Simulation summary

In₃Al₃PAs₅ [P3m1] by MACE-MPA-0 (machine-learned potential) => unit-cell volume 310.2 Å³, number of formula units Z 1
Hf₂MnIr₂PtAl₂ [P4̄m2] by hybrid DFT (HSE06) => cell volume V 122.2 Å³, number of formula units Z 1